DFT results

1. half-Heusler ScNiSb (F-43m, No. 216): DFT-PBEsol calculated min. direct gap 1.257 eV
2. InAl3As4 (P-43m, No. 215): DFT-PBEsol bulk modulus B 68 GPa
3. VF3 (Imma, No. 74): DFT-r2SCAN mass density 3.11 g cm⁻³, formation energy ΔEcp relative to the most competing phases 49 meV/atom, cohesive energy 5.06 eV/atom [measured: VF3 (R-3c): cohesive energy 5.09 eV per atom (heats of formation); VF3 (rhombohedral, R-3c): density 3360 kg/m³]
4. 15R-SiC (R3m, No. 160): DFT-PBE calculated bandgap 2.37 eV [measured: band gap 3.0 eV (15R, indirect)]
5. LaBi3Fe4O12 (R3c, No. 161): r2SCAN linear response, Monte Carlo Néel point calculated by the linear-response method 660 K
6. Li2PtSi (P4_2/mmc, No. 131): DFT-r2SCAN lowest principal plasma energy 4.47 eV, solar absorptivity of a planar surface 46 %, localised surface plasmon Q factor (−ε1/ε2) for 633 nm light 0.09, R at 633 nm 54 %, visible light transmittance of a film 10 nm thick 30 %, reflectance difference between polarizations at 633 nm 14 points
7. CsAsF6 (R-3), temperature: 300: PET-MAD, anharmonic (SCPH), on a structure that the potential relaxed and DFT didn't lowest static phonon frequency in the supercell at 300 K (SCPH, machine-learned potential) 17 cm-1, static frequency of the softest cell-doubling mode at 300 K (SCPH, machine-learned potential) 24 cm-1, anharmonicity measure σ^A at 300 K (SCPH, MLIP) 0.28, vibrational free energy F_vib at T = 300 K (SCPH, ML potential) 9.1 meV/atom, temperature above which the structure is dynamically stable by SCPH with a machine-learning interatomic potential 0.0 K
8. Rb2NiMnCl6 (P4/mmm, No. 123): r2SCAN+U+rVV10 net magnetic moment μ 0.00 μB per atom
9. Sr2CuFeO5 (P4/mmm): r2SCAN+U formation enthalpy -2.16 eV/atom
10. Ba2NiWO6 (P-3m1, No. 164): r2SCAN+U highest magnetic moment on any atom 1.61 μ_B, spontaneous magnetization 0.00 T, energy change from FM to the most stable non-FM ordering -1 meV per magnetic atom [measured: Ba2NiWO6 (perovskite, Fm-3m): ordered moment 2.3 μB (for Ni, neutron diffraction)]
11. w-BN (P63mc), +1.6% biaxial strain in the (11-20) plane, other dimensions held: mBJ average electron effective mass 0.44 mₑ
12. rutile GeO2, (001) in-plane biaxial strain of -1.2%: DFT-PBEsol C33 529.3 GPa, C44 149.2 GPa, energy relative to the unstrained structure 3.268 meV/atom, average in-plane stress (tensile positive) -4.601 GPa, isotropic Poisson ratio (VRH) 0.273, longitudinal wave velocity of the polycrystalline aggregate 8.333 km/s [measured: unstrained GeO2 (rutile structure, P42/mnm): C33 599.4 GPa (298 K), C44 161.5 GPa (298 K); unstrained GeO2 (rutile, P42/mnm): longitudinal speed of sound 8.56 km/s (293 K, Hill average of single-crystal elastic constants, ultrasonic pulse); unstrained GeO2 (tetragonal, P42/mnm): Poisson's ratio 0.26 (isotropic average)]
13. Sr–O in Al6Ga30N36: HSE06 with charge correction, and PBE+U band edges corrected to HSE06 transition level referenced to the VBM 0.6858 eV, EPL 2.40 eV
14. LiNbO3-type MgSnO3: vdW-DF-cx net magnetic moment μ 0.00 μB per atom
15. Si2GeSn (P3m1), (11-20) surface, 8.2 Å film, hydrogen-capped: DFT-r2SCAN z_max − z_min of the non-H nuclei in the slab 6.309 Å, smallest separation between two non-hydrogen atoms 2.357 Å
16. Ba4CaZr3O11 (Amm2): DFT-r2SCAN mass density 5.52 g cm⁻³, formation energy ΔEcp relative to the most competing phases 108 meV/atom, cohesive energy 6.45 eV/atom
17. GaP, (001) in-plane biaxial strain of +0.75%: DFT-PBE harmonic mean of the directional hole effective masses 0.208 mₑ [measured: unstrained GaP (F-43m): hole mass 0.6 m_e (single value)]
18. NaLuO2 (P63/mmc): DFT-r2SCAN mass density 7.17 g cm⁻³, formation energy ΔEcp relative to the most competing phases 28 meV/atom, cohesive energy 5.78 eV/atom
19. KHSe (R3m): DFT-HSE06 calculated smallest direct gap 3.79 eV
20. B1 ScN, (001) in-plane biaxial strain of +1.5%: DFT-r2SCAN energy relative to the unstrained structure 7.072 meV/atom, average in-plane stress (tensile positive) 6.394 GPa
21. Ti4RhAg (P4/mmm, No. 123): DFT-r2SCAN room-temperature resistivity 24.3 micro-ohm cm
22. Cs3Cu3Sb2 (R-3m): HSEsol V/N 33.9 Å³/atom
23. Ba3RhSe5 (P6_3/mcm, No. 193): DFT-r2SCAN Se-p fraction of N(EF) 89 %
24. La2ReO5 (I4/m, No. 87): DFT-r2SCAN mass density 7.49 g cm⁻³, formation energy ΔEcp relative to the most competing phases -48 meV/atom, cohesive energy 6.77 eV/atom